Q: What does DFT-r2SCAN give for La3Ag2Al7 in R-3m?
A: The C_abs/V of a small sphere in water (400–700 nm) is 12 μm²/μm³ and the C_abs/V of a small sphere in water (700–1350 nm) is 3.8 μm²/μm³.